DFT results

Q: What does DFT-r2SCAN give for LaTa3O9 in P21/m, No. 11?
A: The second-order elastic constant C11 is 256 GPa, the second-order elastic constant C12 is 57.8 GPa, the second-order elastic constant C13 is 115 GPa, the second-order elastic constant C22 is 367 GPa, the second-order elastic constant C23 is 34.5 GPa and the second-order elastic constant C33 is 220 GPa.

Task: estimate the DFT-r2SCAN result for PdZn3 in I4/mmm.
Answer: second-order elastic constant C11 154 GPa, second-order elastic constant C12 124 GPa, second-order elastic constant C13 120 GPa, second-order elastic constant C33 154 GPa, second-order elastic constant C44 67.4 GPa and second-order elastic constant C66 72.4 GPa

Q: What does DFT-r2SCAN give for Pd3Cu2Ag in P4/mmm, No. 123?
A: The second-order elastic constant C11 is 208 GPa, the second-order elastic constant C12 is 116 GPa, the second-order elastic constant C13 is 155 GPa, the second-order elastic constant C33 is 171 GPa, the second-order elastic constant C44 is 84.2 GPa and the second-order elastic constant C66 is 49.7 GPa.

Task: estimate the DFT-r2SCAN result for Sr3Pt7Zn2 in R-3m, No. 166.
Answer: second-order elastic constant C11 213 GPa, second-order elastic constant C12 92.3 GPa, second-order elastic constant C13 87.8 GPa, second-order elastic constant C33 224 GPa, second-order elastic constant C44 48.0 GPa and second-order elastic constant C14 7.7 GPa